PdGe₂ [Cmce, No. 64]; DFT (r2SCAN); spectral reflectance R(λ) at 450 nm 63 %; spectral reflectance R(λ) at 550 nm 60 %; spectral reflectance R(λ) at 633 nm 60 %; spectral reflectance R(λ) at 650 nm 60 %
Ta₅NbIr₂ [P-4m2, No. 115]; DFT (r2SCAN); spectral reflectance R(λ) at 450 nm 67 %; spectral reflectance R(λ) at 550 nm 62 %; spectral reflectance R(λ) at 633 nm 61 %; spectral reflectance R(λ) at 650 nm 61 %
BaMgZn₂Ge₂ [P-3m1, No. 164]; DFT (r2SCAN); spectral reflectance R(λ) at 450 nm 54 %; spectral reflectance R(λ) at 550 nm 52 %; spectral reflectance R(λ) at 633 nm 49 %; spectral reflectance R(λ) at 650 nm 48 %
Mg6Zn2Sn [Immm]; DFT (r2SCAN); spectral reflectance R(λ) at 450 nm 80 %; spectral reflectance R(λ) at 550 nm 79 %; spectral reflectance R(λ) at 633 nm 78 %; spectral reflectance R(λ) at 650 nm 78 %
TiV2B6 [P6/mmm]; DFT (r2SCAN); spectral reflectance R(λ) at 450 nm 51 %; spectral reflectance R(λ) at 550 nm 52 %; spectral reflectance R(λ) at 633 nm 52 %; spectral reflectance R(λ) at 650 nm 52 %
CaFeCoC₂ [I-4m2, No. 119]; DFT (r2SCAN); spectral reflectance R(λ) at 450 nm 41 %; spectral reflectance R(λ) at 550 nm 45 %; spectral reflectance R(λ) at 633 nm 44 %; spectral reflectance R(λ) at 650 nm 43 %
ScAgGaSn [Pmmm, No. 47]; DFT (r2SCAN); spectral reflectance R(λ) at 450 nm 59 %; spectral reflectance R(λ) at 550 nm 63 %; spectral reflectance R(λ) at 633 nm 60 %; spectral reflectance R(λ) at 650 nm 60 %
Cu₄Au₄Ga [I4/mmm, No. 139]; DFT (r2SCAN); spectral reflectance R(λ) at 450 nm 55 %; spectral reflectance R(λ) at 550 nm 64 %; spectral reflectance R(λ) at 633 nm 79 %; spectral reflectance R(λ) at 650 nm 82 %